r2SCAN+rVV10 with HSE06 band edges gives magnesium incorporated on the bismuth sublattice (Mg(Bi)) in bismuthinite (Bi₂S₃) (growth environment most conducive to this defect, lattice site 4c (0.34, 0.25, 0.97)) a formation energy with Fermi level at valence band top (charge +1) of 0.58 eV and a formation energy with Fermi level at valence band top (charge -1) of 1.86 eV.
r2SCAN with HSE06 band edges gives aluminum incorporated on the silicon sublattice (Al(Si)) in MgCa₂BaSi₂O₈ (space group P3̄) (defect formation energy minimized over growth conditions) a formation energy with Fermi level at valence band top (charge +2) of 1.93 eV, a formation energy with Fermi level at valence band top (charge +1) of 1.76 eV, a formation energy with Fermi level at valence band top (charge 0) of 1.83 eV and a formation energy with Fermi level at valence band top (charge -1) of 3.20 eV.
r2SCAN with HSE06 band edges predicts that antimony incorporated on the tellurium sublattice (Sb(Te)) in alpha-TeO₂ (space group P4₁2₁2) (defect formation energy minimized over growth conditions) has a formation energy with Fermi level at valence band top (charge +1) of 0.26 eV, a formation energy with Fermi level at valence band top (charge 0) of 1.38 eV and a formation energy with Fermi level at valence band top (charge -1) of 2.62 eV.
r2SCAN with HSE06 band edges gives hydrogen in an interstitial position (Hᵢ) in SnNiZr half-Heusler (defect formation energy minimized over growth conditions) a formation energy with Fermi level at valence band top (charge +1) of 0.61 eV, a formation energy with Fermi level at valence band top (charge 0) of 1.18 eV and a formation energy with Fermi level at valence band top (charge -1) of 2.43 eV.